First-principles data

According to HSE06, BaLaCoO4 (space group I4mm, No. 107) (remark: doubtful: it relaxed to a cell whose proportions differ from the given one's by over 8%; other calculations of this phase find no net moment) has a magnetic moment of 2.00 μB/formula unit.

According to r2SCAN, Ag2ZnSbS4 (space group I-4) has a magnetic moment of 0.82 μB/formula unit.

At the r2SCAN level, rhodium orthovanadate (space group P-1, No. 2) shows a magnetic moment of 0.00 μB/formula unit.

At the HSE06 level, Sr3ScInSb4 (space group Pmn2_1, No. 31) shows a magnetic moment of 0.00 μB/formula unit.

According to r2SCAN, NbCo2B4 (space group Immm, No. 71) has a magnetic moment of 0.00 μB/formula unit.

According to r2SCAN, Cu3Au-type La3In has a magnetic moment of 0.93 μB/formula unit.

According to r2SCAN+U+rVV10, titania(B) (space group C2/m, No. 12) has a magnetic moment of 0.00 μB/formula unit.

According to r2SCAN, MgZr3O (space group Cmcm) has a magnetic moment of 0.00 μB/formula unit.